LaZr2Ru2 [I4/mmm] was studied in GGA-PBEsol, where its unit cell volume (10 atoms) equals 218.6 Å³.